We ran r2SCAN on Ga7N6 [R3m] and found that its volume of the conventional unit cell (hexagonal axes, Z = 6) is 932.9 Å³.
We ran HSE06 on CdZn2S2Se [R3m] and found that its volume of the conventional unit cell (hexagonal axes, Z = 3) is 409.2 Å³.
When monoclinic FeCoPd2Ni5 [Cm] is calculated with PET-OMat-S (machine-learned potential), the volume of the conventional unit cell (18 atoms) is 215.8 Å³.
When Hf3TiP5 [Cm] is calculated with r2SCAN, the volume of the conventional unit cell is 339.7 Å³, the number of atoms in the cell is 18 and the volume per atom is 18.87 Å³.
When Mn3Ni3Sn2 [Amm2] is calculated with SevenNet-l3i5 (machine-learned potential), the volume of the conventional unit cell (16 atoms) is 219.3 Å³ and the volume per atom is 13.71 Å³.
We ran PBEsol on monoclinic Be(OH)F [Cc] and found that its volume of the conventional unit cell (16 atoms) is 138.7 Å³.
When tetragonal Mn4FeIr [P4/mmm] is calculated with r2SCAN, the volume of the conventional unit cell is 162.1 Å³, the number of formula units Z is 2 and the volume per atom is 13.51 Å³.
We ran PET-OMat-S (machine-learned potential) on tetragonal LiNbCoAl [P4_2/mmc] and found that its volume of the conventional unit cell (8 atoms) is 108.5 Å³ and its volume per atom is 13.56 Å³.
When monoclinic Bi3OsTa12O36 [Cm] is calculated with r2SCAN, the volume of the conventional unit cell (Z = 2) is 1328 Å³ and the volume per atom is 12.77 Å³.
We ran PBE on rhombohedral HgSbSe2 [R-3m] and found that its volume of the conventional unit cell (hexagonal axes, 12 atoms) is 318.3 Å³.
We ran PET-MAD-S 1.6 (machine-learned potential) on CaN6 [Fddd] and found that its volume of the conventional unit cell is 739.8 Å³, its number of atoms in the cell is 56 and its volume per atom is 13.21 Å³.
When cubic Na2TiCl6 [Fm-3m] is calculated with r2SCAN+rVV10, the volume of the conventional unit cell is 858.6 Å³ and the number of formula units Z is 4.
When tetragonal InLa2 [I4/mmm] is calculated with LDA, the volume of the conventional unit cell is 169.5 Å³ and the number of atoms in the cell is 6.
When Sr2MgMoO6 [Fm-3m] is calculated with SevenNet-l3i5 (machine-learned potential), the volume of the conventional unit cell is 512.3 Å³ and the number of atoms in the cell is 40.
When rhombohedral Cs3Cr2F12 [R3m] is calculated with PBEsol, the volume of the conventional unit cell (hexagonal axes) is 1031 Å³, the number of atoms in the cell is 51 and the volume per atom is 20.22 Å³.
When monoclinic Ru2IrRhCo [C2/c] is calculated with PBEsol, the volume of the conventional unit cell is 258.5 Å³, the number of formula units Z is 4 and the volume per atom is 12.92 Å³.